First-principles data

BaSiO3 (C2/c), at 300 K
functional: r²SCAN
phonon thermal conductivity along the a axis: 2.4 W/(m·K)
κ_lat (b axis): 2.5 W/(m·K)
c-axis lattice thermal conductivity: 3.0 W/(m·K)